{"formula": "NiAuO₂", "sg": "No. 194", "xc": "r2SCAN+U", "elastic constant (C11) [GPa]": 197, "elastic constant (C12) [GPa]": 126, "elastic constant (C13) [GPa]": 122, "elastic constant (C33) [GPa]": 510, "elastic constant (C44) [GPa]": 36.4}
{"formula": "MgTaPt₂", "sg": "No. 25", "xc": "r2SCAN meta-GGA", "mean Bader charge (Mg) [e]": 1.63, "mean Bader charge (Ta) [e]": 1.39, "mean Bader charge (Pt) [e]": -1.51}
{"formula": "AlN", "case": "Y migration by the vacancy mechanism, wurtzite, on Al's site, paired with a vacancy of Al, charge -3", "xc": "RPA+ on r2SCAN's orbitals", "remark": "this method missed its lab check", "migration barrier (within the (0 0 1) plane) [eV]": 2.85}
{"formula": "CuGaSe₂(103)/Ag₂ZnSnS₄(103) interface", "xc": "r2SCAN+rVV10", "work of separation [J/m²]": 1.31, "shortest distance across [Å]": 2.25, "interface dipole [eV]": 0.0482}
{"formula": "WPt₁₂Al₃", "sg": "No. 123", "xc": "r2SCAN meta-GGA", "states at Fermi level with spin-orbit coupling [per eV per atom]": 0.47, "cohesive energy with spin-orbit coupling [eV/atom]": 5.59}
{"formula": "WRh₄Pt₄", "sg": "No. 139", "xc": "r2SCAN meta-GGA", "interband ε2 (0.5 eV)": 109, "interband ε2 (0.75 eV)": 85, "interband ε2 (1 eV)": 68, "interband ε2 (1.25 eV)": 59, "interband ε2 (1.5 eV)": 59, "interband ε2 (2 eV)": 45}
{"formula": "SiO2", "sg": "P2", "case": "(001) surface", "xc": "r2SCAN+rVV10", "remark": "may be polar", "surface energy [J/m2]": 1.51, "experiment": "SiO2 (phase not stated): mean surface energy 0.287 J/m²"}
{"formula": "Ti₂Ru₃Ni", "sg": "No. 166", "xc": "DFT-LDA", "volume [Å³/atom]": 13.8}
{"formula": "TiN", "case": "biaxial ε_∥ = -1%, (111) plane", "xc": "HSE06 hybrid DFT", "calculated band gap [eV]": 0.00, "experiment": "unstrained TiN (rock-salt (B1), Fm-3m): band gap 0 eV (a metal, no gap)"}
{"formula": "NbF₅", "sg": "No. 12", "xc": "vdW-DF3-opt2", "calculated least direct gap [eV]": 4.94}
{"formula": "Ba2SrAu", "sg": "Cmcm", "xc": "r2SCAN meta-GGA", "resistivity times mean free path along worst axis [×10⁻¹⁶ Ω m²]": 42.7, "spin polarisation of current [%]": 11}
{"formula": "TiFeAs", "sg": "No. 189", "xc": "r2SCAN meta-GGA", "elastic constant (C11) [GPa]": 261, "elastic constant (C12) [GPa]": 96.5, "elastic constant (C13) [GPa]": 110, "elastic constant (C33) [GPa]": 233, "elastic constant (C44) [GPa]": 107}
{"formula": "Sc₃Zn₂In", "sg": "No. 123", "xc": "r2SCAN meta-GGA", "remark": "metallic, and in good metals electrons carry most of the heat", "electronic thermal conductivity by Wiedemann Franz at 300 K [W/(m K)]": 27, "bulk over shear modulus": 1.69, "longitudinal sound speed [km/s]": 5.15, "transverse sound speed [km/s]": 2.96, "mean sound speed [km/s]": 3.29, "Debye temperature [K]": 362, "minimum lattice thermal conductivity [W/(m K)]": 0.84}
{"formula": "Fe₆Ni₅Pt", "sg": "No. 65", "xc": "r2SCAN meta-GGA", "resistivity times mean free path along worst axis [×10⁻¹⁶ Ω m²]": 9.62, "spin polarisation of current [%]": 45}
{"formula": "AgB₄O₆F", "sg": "No. 5", "xc": "r2SCAN shifted to the HSE06 gap", "refractive index at long wavelengths": 1.56, "electronic permittivity": 2.44, "refractive index at 589 nm": 1.57, "birefringence at long wavelengths": 0.099, "birefringence at 589 nm": 0.103, "Abbe number": 75}
{"formula": "CoPtCu₁₀", "sg": "No. 12", "case": "P = 6 GPa", "xc": "PBEsol+DMFT", "largest lasting moment of a d shell in the paramagnet [μB]": 1.363, "largest instantaneous moment of a d shell [μB]": 1.714, "mass enhancement of the quasiparticles": 3.337}